PBEsol predicts that Hf₃C₂ (R-3m) has a volume of the unit cell (hexagonal axes, Z = 3) of 218.4 Å³.
r2SCAN predicts that LiNi₂AlO₄ (Cmmm) has a unit cell volume (16 atoms) of 137.9 Å³.
r2SCAN predicts that CaRhIn4 (Pmma) has a unit cell volume (12 atoms) of 276.1 Å³.
MACE-MPA-0 (machine-learned potential) gives V₂NbGe₂ (P4/mbm) a unit cell volume (Z = 2) of 149.7 Å³ and a volume per atom of 14.97 Å³.
PET-OMat-S (machine-learned potential) gives β-NbNO a unit cell volume of 133.4 Å³, a number of atoms in the cell of 12 and a volume per atom of 11.12 Å³.
PET-OMAD-S (machine-learned potential) predicts that MgAu₄CuAl₂ (R-3m) has a volume of the unit cell (hexagonal axes) of 375.4 Å³ and a number of atoms in the cell of 24.
r2SCAN gives Ca2SmIr2 (C2/m) a unit cell volume of 504.0 Å³ and a number of formula units Z of 4.
BEEF-vdW predicts that Hf₂VMo₃Si₃ (Amm2) has a volume of the conventional unit cell (18 atoms) of 284.5 Å³.
PBE+U gives Er₂EuRu₂Ga₃ (Cmcm) a unit-cell volume of 674.9 Å³ and a number of atoms in the cell of 32.
r2SCAN predicts that Y₄CN (Imma) has a volume of the conventional unit cell of 525.3 Å³, a number of formula units Z of 4 and a volume per atom of 21.89 Å³.
optB88-vdW predicts that Sn4S3Se4Te (P3m1) has a cell volume of 316.9 Å³ and a number of formula units Z of 1.
SCAN+rVV10 predicts that SnTe (tin telluride) (Cmcm) has a unit-cell volume (Z = 4) of 298.4 Å³ and a volume per atom of 37.30 Å³.